Simulation summary

## YAl7N8 (Cm)
r²SCAN results
electron mass (along b): 0.29 m_e
electron mass (at 16° from the normal to the ab plane): 0.30 m_e
electron mass (at 16° from a): 0.32 m_e